Computed values

Q: What does r2SCAN give for AlB2-type MnB2 (space group P6/mmm)?
A: The Cv (T = 50 K) is 3.3 J/(mol K), the Cv (T = 100 K) is 14.7 J/(mol K), the Cv (T = 200 K) is 34.2 J/(mol K), the Cv (T = 298 K) is 47.7 J/(mol K), the Cv (T = 600 K) is 65.4 J/(mol K) and the Cv (T = 1000 K) is 71.1 J/(mol K).
As measured, it has a heat capacity of 53.6 J/(mol K) (hexagonal, 298.15 K).

Task: estimate the r2SCAN result for La3CuO2S3 (space group Pnma).
Answer: Cv (T = 50 K) 54.0 J/(mol K), Cv (T = 100 K) 121.5 J/(mol K), Cv (T = 200 K) 182.7 J/(mol K), Cv (T = 298 K) 202.5 J/(mol K), Cv (T = 600 K) 218.7 J/(mol K) and Cv (T = 1000 K) 222.3 J/(mol K)

Task: estimate the r2SCAN result for Ca₃SiO₅ (space group P6₃mc, hexagonal).
Answer: Cv (T = 50 K) 19.8 J/(mol K), Cv (T = 100 K) 67.5 J/(mol K), Cv (T = 200 K) 134.1 J/(mol K), Cv (T = 298 K) 167.4 J/(mol K), Cv (T = 600 K) 205.2 J/(mol K) and Cv (T = 1000 K) 216.9 J/(mol K)
Measurements on Ca3SiO5 (hatrurite, R3m) find a heat capacity of 41.01 cal/(mol K) (298 K).

Task: estimate the r2SCAN result for the rubidium potassium gold oxide Rb₄K₃Au₃O₂ (space group Immm, orthorhombic).
Answer: Cv (T = 50 K) 190 J/(mol K), Cv (T = 100 K) 246 J/(mol K), Cv (T = 200 K) 281 J/(mol K), Cv (T = 298 K) 290 J/(mol K), Cv (T = 600 K) 298 J/(mol K) and Cv (T = 1000 K) 299 J/(mol K)

Q: What does r2SCAN+rVV10 give for stannite Cu₂HgSiTe₄ (space group I4̄2m, tetragonal)?
A: The Cv (T = 50 K) is 88.0 J/(mol K), the Cv (T = 100 K) is 144.8 J/(mol K), the Cv (T = 200 K) is 180.0 J/(mol K), the Cv (T = 298 K) is 189.6 J/(mol K), the Cv (T = 600 K) is 196.8 J/(mol K) and the Cv (T = 1000 K) is 198.4 J/(mol K).

Task: estimate the r2SCAN result for CaB₁₂H₁₂ (space group C2/c, monoclinic).
Answer: Cv (T = 50 K) 32 J/(mol K), Cv (T = 100 K) 57 J/(mol K), Cv (T = 200 K) 125 J/(mol K), Cv (T = 298 K) 220 J/(mol K), Cv (T = 600 K) 410 J/(mol K) and Cv (T = 1000 K) 510 J/(mol K)

Task: estimate the r2SCAN+U result for MnOF (space group Imma, orthorhombic).
Answer: Cv (T = 50 K) 8.1 J/(mol K), Cv (T = 100 K) 25.2 J/(mol K), Cv (T = 200 K) 47.4 J/(mol K), Cv (T = 298 K) 58.5 J/(mol K), Cv (T = 600 K) 69.9 J/(mol K) and Cv (T = 1000 K) 72.9 J/(mol K)

Task: estimate the r2SCAN result for Cu₂GaBS₄ (space group I4̄, tetragonal).
Answer: Cv (T = 50 K) 37.6 J/(mol K), Cv (T = 100 K) 84.8 J/(mol K), Cv (T = 200 K) 142.4 J/(mol K), Cv (T = 298 K) 167.2 J/(mol K), Cv (T = 600 K) 190.4 J/(mol K) and Cv (T = 1000 K) 196.0 J/(mol K)

Task: estimate the r2SCAN+rVV10 result for CrAsS₃ (space group Pnma, orthorhombic).
Answer: Cv (T = 50 K) 22.5 J/(mol K), Cv (T = 100 K) 57.0 J/(mol K), Cv (T = 200 K) 97.0 J/(mol K), Cv (T = 298 K) 110.5 J/(mol K), Cv (T = 600 K) 121.0 J/(mol K) and Cv (T = 1000 K) 123.5 J/(mol K)

Task: estimate the r2SCAN result for the magnesium tin silicide Mg₆Sn₂Si (space group Immm, orthorhombic).
Answer: Cv (T = 50 K) 49.5 J/(mol K), Cv (T = 100 K) 128.7 J/(mol K), Cv (T = 200 K) 191.7 J/(mol K), Cv (T = 298 K) 208.8 J/(mol K), Cv (T = 600 K) 220.5 J/(mol K) and Cv (T = 1000 K) 223.2 J/(mol K)

Q: What does r2SCAN give for AuP (space group Imma)?
A: The Cv (T = 50 K) is 19.0 J/(mol K), the Cv (T = 100 K) is 27.8 J/(mol K), the Cv (T = 200 K) is 38.6 J/(mol K), the Cv (T = 298 K) is 43.6 J/(mol K), the Cv (T = 600 K) is 48.2 J/(mol K) and the Cv (T = 1000 K) is 49.2 J/(mol K).

Task: estimate the r2SCAN+rVV10 result for the strontium calcium arsenide Sr₂Ca₃As₄ (space group P2₁/c, monoclinic).
Answer: Cv (T = 50 K) 80.1 J/(mol K), Cv (T = 100 K) 160.2 J/(mol K), Cv (T = 200 K) 204.3 J/(mol K), Cv (T = 298 K) 215.1 J/(mol K), Cv (T = 600 K) 222.3 J/(mol K) and Cv (T = 1000 K) 223.2 J/(mol K)

Q: What does r2SCAN+rVV10 give for Rb3Ru2Cl9 (space group P63/mmc)?
A: The Cv (T = 50 K) is 126 J/(mol K), the Cv (T = 100 K) is 224 J/(mol K), the Cv (T = 200 K) is 302 J/(mol K), the Cv (T = 298 K) is 326 J/(mol K), the Cv (T = 600 K) is 343 J/(mol K) and the Cv (T = 1000 K) is 347 J/(mol K).

Q: What does r2SCAN give for Na2S2O7 (space group P-1)?
A: The Cv (T = 50 K) is 44 J/(mol K), the Cv (T = 100 K) is 95 J/(mol K), the Cv (T = 200 K) is 150 J/(mol K), the Cv (T = 298 K) is 184 J/(mol K), the Cv (T = 600 K) is 235 J/(mol K) and the Cv (T = 1000 K) is 257 J/(mol K).

Task: estimate the r2SCAN result for Hf₅BN₄ (space group I4/m, tetragonal).
Answer: Cv (T = 50 K) 40 J/(mol K), Cv (T = 100 K) 95 J/(mol K), Cv (T = 200 K) 159 J/(mol K), Cv (T = 298 K) 196 J/(mol K), Cv (T = 600 K) 233 J/(mol K) and Cv (T = 1000 K) 243 J/(mol K)

Q: What does r2SCAN+rVV10 give for Ga4SnSb2Se (space group I-42m)?
A: The Cv (T = 50 K) is 73.6 J/(mol K), the Cv (T = 100 K) is 137.6 J/(mol K), the Cv (T = 200 K) is 179.2 J/(mol K), the Cv (T = 298 K) is 189.6 J/(mol K), the Cv (T = 600 K) is 196.8 J/(mol K) and the Cv (T = 1000 K) is 198.4 J/(mol K).

Task: estimate the r2SCAN result for HgSO₄ (space group Pmn2₁, orthorhombic).
Answer: Cv (T = 50 K) 34.2 J/(mol K), Cv (T = 100 K) 57.6 J/(mol K), Cv (T = 200 K) 83.4 J/(mol K), Cv (T = 298 K) 102.0 J/(mol K), Cv (T = 600 K) 130.2 J/(mol K) and Cv (T = 1000 K) 141.6 J/(mol K)
In the lab, it shows a heat capacity of 102.3 J/(mol K) (298 K).

Task: estimate the r2SCAN+U result for tetragonal MgMn₂O₄.
Answer: Cv (T = 50 K) 10.5 J/(mol K), Cv (T = 100 K) 42.0 J/(mol K), Cv (T = 200 K) 98.0 J/(mol K), Cv (T = 298 K) 129.5 J/(mol K), Cv (T = 600 K) 161.0 J/(mol K) and Cv (T = 1000 K) 169.4 J/(mol K)

Q: What does r2SCAN give for the sodium titanium arsenide Na₈TiAs₄ (space group Fd3̄m, cubic)?
A: The Cv (T = 50 K) is 107 J/(mol K), the Cv (T = 100 K) is 222 J/(mol K), the Cv (T = 200 K) is 291 J/(mol K), the Cv (T = 298 K) is 308 J/(mol K), the Cv (T = 600 K) is 320 J/(mol K) and the Cv (T = 1000 K) is 322 J/(mol K).

Q: What does r2SCAN give for LaNi₂AsN (space group Cmcm, orthorhombic)?
A: The Cv (T = 50 K) is 26.5 J/(mol K), the Cv (T = 100 K) is 69.0 J/(mol K), the Cv (T = 200 K) is 102.5 J/(mol K), the Cv (T = 298 K) is 113.5 J/(mol K), the Cv (T = 600 K) is 121.5 J/(mol K) and the Cv (T = 1000 K) is 123.5 J/(mol K).

Q: What does r2SCAN+rVV10 give for FeOCl-type ZrNBr?
A: The Cv (T = 50 K) is 17.7 J/(mol K), the Cv (T = 100 K) is 34.5 J/(mol K), the Cv (T = 200 K) is 52.5 J/(mol K), the Cv (T = 298 K) is 61.5 J/(mol K), the Cv (T = 600 K) is 70.8 J/(mol K) and the Cv (T = 1000 K) is 73.2 J/(mol K).

Q: What does r2SCAN give for UCo2P2 (space group P4/nmm)?
A: The Cv (T = 50 K) is 22.0 J/(mol K), the Cv (T = 100 K) is 58.0 J/(mol K), the Cv (T = 200 K) is 97.0 J/(mol K), the Cv (T = 298 K) is 110.5 J/(mol K), the Cv (T = 600 K) is 121.0 J/(mol K) and the Cv (T = 1000 K) is 123.5 J/(mol K).

Task: estimate the r2SCAN+rVV10 result for the vanadium oxide VO₃ (space group C2/m, monoclinic).
Answer: Cv (T = 50 K) 16.4 J/(mol K), Cv (T = 100 K) 34.4 J/(mol K), Cv (T = 200 K) 58.8 J/(mol K), Cv (T = 298 K) 72.0 J/(mol K), Cv (T = 600 K) 89.2 J/(mol K) and Cv (T = 1000 K) 95.2 J/(mol K)

Task: estimate the r2SCAN+rVV10 result for intermetallic Cs₃RbK₂Bi₂ (space group P3m1, trigonal).
Answer: Cv (T = 50 K) 156.0 J/(mol K), Cv (T = 100 K) 186.4 J/(mol K), Cv (T = 200 K) 196.0 J/(mol K), Cv (T = 298 K) 197.6 J/(mol K), Cv (T = 600 K) 199.2 J/(mol K) and Cv (T = 1000 K) 199.2 J/(mol K)

Q: What does r2SCAN give for the neodymium iron gallium sulfide Nd₃FeGaS₇ (space group P6₃, hexagonal)?
A: The Cv (T = 50 K) is 79 J/(mol K), the Cv (T = 100 K) is 172 J/(mol K), the Cv (T = 200 K) is 251 J/(mol K), the Cv (T = 298 K) is 276 J/(mol K), the Cv (T = 600 K) is 293 J/(mol K) and the Cv (T = 1000 K) is 298 J/(mol K).

Task: estimate the r2SCAN result for the gadolinium tungsten oxide Gd₂W₂O₉ (space group P2₁/c, monoclinic).
Answer: Cv (T = 50 K) 46 J/(mol K), Cv (T = 100 K) 109 J/(mol K), Cv (T = 200 K) 196 J/(mol K), Cv (T = 298 K) 244 J/(mol K), Cv (T = 600 K) 298 J/(mol K) and Cv (T = 1000 K) 315 J/(mol K)

Q: What does r2SCAN+U give for MnTeO₃ (space group Pnma, orthorhombic)?
A: The Cv (T = 50 K) is 20.0 J/(mol K), the Cv (T = 100 K) is 50.0 J/(mol K), the Cv (T = 200 K) is 85.0 J/(mol K), the Cv (T = 298 K) is 101.5 J/(mol K), the Cv (T = 600 K) is 117.5 J/(mol K) and the Cv (T = 1000 K) is 122.0 J/(mol K).

Q: What does r2SCAN+rVV10 give for hexagonal GeSb₂Te₄?
A: The Cv (T = 50 K) is 103.6 J/(mol K), the Cv (T = 100 K) is 150.5 J/(mol K), the Cv (T = 200 K) is 168.0 J/(mol K), the Cv (T = 298 K) is 171.5 J/(mol K), the Cv (T = 600 K) is 173.6 J/(mol K) and the Cv (T = 1000 K) is 174.3 J/(mol K).

Q: What does r2SCAN give for alpha-Na₂UO₄?
A: The Cv (T = 50 K) is 25.9 J/(mol K), the Cv (T = 100 K) is 70.0 J/(mol K), the Cv (T = 200 K) is 121.8 J/(mol K), the Cv (T = 298 K) is 144.2 J/(mol K), the Cv (T = 600 K) is 165.2 J/(mol K) and the Cv (T = 1000 K) is 170.8 J/(mol K).
As measured, it has a heat capacity of 146.65 J/(mol K) (α, 298 K, low-temperature calorimetry).

Q: What does r2SCAN give for intermetallic Fe₂MnAl (space group I4mm, tetragonal)?
A: The Cv (T = 50 K) is 15.6 J/(mol K), the Cv (T = 100 K) is 50.0 J/(mol K), the Cv (T = 200 K) is 80.8 J/(mol K), the Cv (T = 298 K) is 90.4 J/(mol K), the Cv (T = 600 K) is 97.2 J/(mol K) and the Cv (T = 1000 K) is 98.8 J/(mol K).

Task: estimate the r2SCAN+rVV10 result for Cs₃Re₃S₄I₄ (space group Fm3̄m, cubic).
Answer: Cv (T = 50 K) 158 J/(mol K), Cv (T = 100 K) 231 J/(mol K), Cv (T = 200 K) 301 J/(mol K), Cv (T = 298 K) 325 J/(mol K), Cv (T = 600 K) 343 J/(mol K) and Cv (T = 1000 K) 347 J/(mol K)

Q: What does r2SCAN+U give for the vanadium oxide VO₂ (space group I4/m, tetragonal)?
A: The Cv (T = 50 K) is 4.2 J/(mol K), the Cv (T = 100 K) is 16.2 J/(mol K), the Cv (T = 200 K) is 40.2 J/(mol K), the Cv (T = 298 K) is 54.0 J/(mol K), the Cv (T = 600 K) is 68.4 J/(mol K) and the Cv (T = 1000 K) is 72.3 J/(mol K).
In experiments on V2O4 (α, P21/c), the heat capacity is 27.96 cal/(mol K) (298 K).